Calculated properties

crystal; symmetry; system; method; result
CdS2Zn; Pmc21; N incorporated on the S sublattice, Wyckoff position 2b at (0.5, 0.35, 0.85), most favourable chemical potential limit for the defect; r²SCAN with HSE06 band edges; formation energy with the Fermi level at midgap 2.46 eV
orthorhombic-I zirconia; Pbca; temperature: 300 K; r2SCAN meta-GGA; "frequency at 50% cumulative lattice thermal conductivity for 100 nm grains 115 cm⁻¹; frequency at 90% cumulative lattice thermal conductivity for 100 nm grains 376 cm⁻¹"